Cu8Al (I4/mmm) | hybrid DFT (HSE06) | unit cell volume (18 atoms): 219.7 Å³
monoclinic Hf5 S1 (C2/m) | DFT (r2SCAN) | volume of the conventional unit cell (12 atoms): 252.3 Å³
hexagonal Ge1 Pt6 Si2 (P-6) | PET-MAD-S 1.6 (machine-learned potential) | volume of the unit cell (9 atoms): 134.1 Å³
hexagonal Cs2 Na1 P1 (P6<sub>3</sub>/mmc) | B1WC | unit cell volume (8 atoms): 299.1 Å³
tetragonal Cu4 Mg1 Zn8 (I4/m) | DFT (r2SCAN) | unit cell volume: 349.4 Å³ | number of atoms in the cell: 26
tetragonal B2 C1 Ni2 Y1 (I4/mmm) | DFT-PBE | unit cell volume (12 atoms): 130.7 Å³
monoclinic Al5 Cu1 Ti1 (Cm) | DFT-PBEsol | cell volume V (Z = 2): 216.7 Å³ | volume per atom: 15.48 Å³
BaBi2O4 (R-3m) | r2SCAN+D4 | unit cell volume (hexagonal axes, 21 atoms): 427.7 Å³
Mo4AuGeC2 (P-6m2) | DFT (r2SCAN) | conventional cell volume (Z = 1): 109.0 Å³
orthorhombic As2 Cd1 Sr2 (Cmc2<sub>1</sub>) | hybrid DFT (HSE06) | unit-cell volume: 581.6 Å³ | number of atoms in the cell: 20 | volume per atom: 29.08 Å³
cubic Hf1 O4 Si1 (F-43m) | MACE-MPA-0 (machine-learned potential) | volume of the unit cell: 561.5 Å³ | number of atoms in the cell: 24
rhombohedral Hf3 P4 (R-3m) | HISS | unit cell volume (hexagonal axes, Z = 3): 376.0 Å³
monoclinic Be2 Mg1 Se3 (Cc) | DFT (r2SCAN) | unit-cell volume: 478.0 Å³ | number of atoms in the cell: 24 | volume per atom: 19.92 Å³
tetragonal Ag2 Ti1 (P4/nmm) | EAM (force field) | cell volume (6 atoms): 105.0 Å³
trigonal As3 Ga2 In1 (P3m1) | SevenNet-l3i5 (machine-learned potential) | unit-cell volume: 154.4 Å³ | number of atoms in the cell: 6 | volume per atom: 25.74 Å³
tetragonal perovskite BaTiO<sub>3</sub> | PET-MAD-S 1.6 (machine-learned potential) | unit cell volume (5 atoms): 64.72 Å³ | volume per atom: 12.94 Å³
monoclinic As2 Br2 Pt1 Ta1 (Pm) | PBE+D3(BJ) | conventional cell volume: 133.8 Å³ | number of atoms in the cell: 6
tetragonal Ba1 Bi2 N2 (I4/mmm) | DFT-PBEsol | unit cell volume: 216.9 Å³ | number of formula units Z: 2
tetragonal Te4 Zr1 (P4/mcc) | DFT (LDA) | unit cell volume: 292.9 Å³ | number of formula units Z: 2
tetragonal Ag2 Ca1 Pu1 S4 (I-4m2) | DFT (r2SCAN) | unit-cell volume (Z = 2): 348.5 Å³
V6O13 (Cm) | r2SCAN+U | unit cell volume: 435.5 Å³ | number of formula units Z: 2 | volume per atom: 11.46 Å³
rhombohedral Sc2 Se3 (R-3m) | vdW-DF-C09 | cell volume (hexagonal axes): 351.9 Å³ | number of atoms in the cell: 15
trigonal C2 K2 Pd1 (P-3m1) | DFT (r2SCAN) | unit-cell volume: 119.1 Å³ | number of atoms in the cell: 5
beta-InSe | PBE+D3(BJ) | unit cell volume: 236.3 Å³ | number of formula units Z: 4